Q: What does r2SCAN meta-GGA give for tetragonal Ruddlesden-Popper Sr3Hf2O7?
A: The E above hull is 27 meV per atom, the atomisation energy per atom is 6.68 eV/atom, the crystal density is 6.89 g/cm3 and the formation energy per atom including spin-orbit coupling is -3.511 eV/atom.

Task: estimate the r2SCAN meta-GGA result for LaCuO3 (space group #62).
Answer: E above hull 0.0 meV per atom, atomisation energy per atom 5.54 eV/atom and crystal density 7.24 g/cm3

Task: estimate the r2SCAN meta-GGA result for K3Na2LiTeO6 (space group #9).
Answer: E above hull 0.0 meV per atom, atomisation energy per atom 3.66 eV/atom, crystal density 3.52 g/cm3 and formation energy per atom including spin-orbit coupling -1.681 eV/atom

Q: What does r2SCAN+rVV10 give for NaGa4I5 (space group #87)?
A: The E above hull is 100 meV per atom, the atomisation energy per atom is 2.56 eV/atom, the crystal density is 4.55 g/cm3 and the formation energy per atom including spin-orbit coupling is -0.494 eV/atom.

Task: estimate the r2SCAN+rVV10 result for CsSrCuBr4 (space group #11).
Answer: E above hull 15 meV per atom, atomisation energy per atom 3.56 eV/atom and crystal density 4.47 g/cm3

Q: What does r2SCAN+rVV10 give for KBiHgBr6 (space group #149)?
A: The E above hull is 36 meV per atom, the atomisation energy per atom is 2.43 eV/atom, the crystal density is 4.85 g/cm3 and the formation energy per atom including spin-orbit coupling is -0.923 eV/atom.

Task: estimate the r2SCAN meta-GGA result for Y3SbS6 (space group #36).
Answer: E above hull 67 meV per atom, atomisation energy per atom 5.08 eV/atom, crystal density 4.01 g/cm3 and formation energy per atom including spin-orbit coupling -1.812 eV/atom

Task: estimate the r2SCAN+rVV10 result for CH5N5O6PbS (space group P-1).
Answer: E above hull 519 meV per atom, atomisation energy per atom 3.91 eV/atom, crystal density 3.24 g/cm3 and formation energy per atom including spin-orbit coupling -0.389 eV/atom

Q: What does r2SCAN meta-GGA give for AlVO4 (space group #82)?
A: The E above hull is 40 meV per atom, the atomisation energy per atom is 6.09 eV/atom and the crystal density is 1.93 g/cm3.

Task: estimate the r2SCAN+rVV10 result for BaSr5Po6 (space group C2/m).
Answer: E above hull 6 meV per atom, atomisation energy per atom 3.99 eV/atom, crystal density 6.25 g/cm3 and formation energy per atom including spin-orbit coupling -1.668 eV/atom

Q: What does r2SCAN meta-GGA give for K3CrRh2Se6 (space group C2/m)?
A: The E above hull is 12 meV per atom, the atomisation energy per atom is 3.62 eV/atom and the crystal density is 5.09 g/cm3.

Q: What does r2SCAN+U give for KCoTiO4 (space group #82)?
A: The E above hull is 125 meV per atom and the crystal density is 2.90 g/cm3.

Task: estimate the r2SCAN+U result for Tl2UPuBr8 (space group #10).
Answer: E above hull 72 meV per atom and crystal density 5.31 g/cm3

Q: What does r2SCAN+rVV10 give for Ac2BiScS6 (space group P21/c)?
A: The E above hull is 18 meV per atom, the atomisation energy per atom is 5.25 eV/atom, the crystal density is 5.87 g/cm3 and the formation energy per atom including spin-orbit coupling is -1.919 eV/atom.

Task: estimate the r2SCAN+U result for Li4CrW2SbO12 (space group P1).
Answer: E above hull 44 meV per atom and crystal density 6.33 g/cm3

Task: estimate the r2SCAN meta-GGA result for MnSbS2Cl (space group #12).
Answer: E above hull 0.0 meV per atom, atomisation energy per atom 3.47 eV/atom, crystal density 4.07 g/cm3 and formation energy per atom including spin-orbit coupling -0.870 eV/atom

Task: estimate the r2SCAN+U+rVV10 result for TlVI4 (space group #2).
Answer: E above hull 51 meV per atom, crystal density 5.68 g/cm3 and formation energy per atom including spin-orbit coupling -0.548 eV/atom

Task: estimate the r2SCAN+rVV10 result for C4H4CuN3O3 (space group #62).
Answer: E above hull 481 meV per atom, atomisation energy per atom 4.61 eV/atom and crystal density 2.27 g/cm3

Q: What does r2SCAN+U give for Ba2Cu2CrF12 (space group P-1)?
A: The E above hull is 0.0 meV per atom and the crystal density is 5.06 g/cm3.

Q: What does r2SCAN+rVV10 give for Tl3BiPu2S6 (space group C2/m)?
A: The E above hull is 0.0 meV per atom, the atomisation energy per atom is 4.13 eV/atom, the crystal density is 7.73 g/cm3 and the formation energy per atom including spin-orbit coupling is -1.100 eV/atom.

Task: estimate the r2SCAN+rVV10 result for Cs2CeTm2S6 (space group #12) (remark: 4f levels left out).
Answer: E above hull 14 meV per atom and crystal density 4.64 g/cm3

Q: What does r2SCAN+rVV10 give for C6H3OP (space group Pnma)?
A: The E above hull is 800 meV per atom, the atomisation energy per atom is 5.00 eV/atom and the crystal density is 1.37 g/cm3.

Q: What does r2SCAN+U give for Ni2Mo3O8 (space group P63mc)?
A: The E above hull is 127 meV per atom and the crystal density is 6.23 g/cm3.

Task: estimate the r2SCAN meta-GGA result for RbK3H4 (space group #221).
Answer: E above hull 7 meV per atom, atomisation energy per atom 1.86 eV/atom and crystal density 1.80 g/cm3

Task: estimate the r2SCAN+rVV10 result for Cs2AgRhBr6 (space group #225).
Answer: E above hull 10 meV per atom, atomisation energy per atom 3.10 eV/atom and crystal density 5.32 g/cm3

Q: What does r2SCAN+U give for MnO(PO4) (space group C2/c)?
A: The E above hull is 165 meV per atom and the crystal density is 3.58 g/cm3.

Q: What does r2SCAN+rVV10 give for KLiUTe3 (space group #63)?
A: The E above hull is 11 meV per atom, the atomisation energy per atom is 3.84 eV/atom, the crystal density is 5.64 g/cm3 and the formation energy per atom including spin-orbit coupling is -1.162 eV/atom.

Task: estimate the r2SCAN+rVV10 result for Cs2Zn3SiAs4 (space group #21).
Answer: E above hull 0.0 meV per atom, atomisation energy per atom 2.84 eV/atom and crystal density 5.21 g/cm3

Q: What does r2SCAN meta-GGA give for RbK2PdF5 (space group #127)?
A: The E above hull is 0.0 meV per atom, the atomisation energy per atom is 3.72 eV/atom and the crystal density is 3.81 g/cm3.

Task: estimate the r2SCAN+U+rVV10 result for LiIn2VCl5 (space group Cmc21).
Answer: E above hull 41 meV per atom and crystal density 3.46 g/cm3

Q: What does r2SCAN+U+rVV10 give for Na2Fe2Br7 (space group #1)?
A: The E above hull is 77 meV per atom and the crystal density is 3.57 g/cm3.

Task: estimate the r2SCAN meta-GGA result for Li2MgGeSe4 (space group #31).
Answer: E above hull 0.0 meV per atom, atomisation energy per atom 3.41 eV/atom and crystal density 3.65 g/cm3
As measured, Li2MgGeSe4 (orthorhombic) has a density of 3.686 g/cm³ (single crystal, 153 K, calculated from X-ray cell).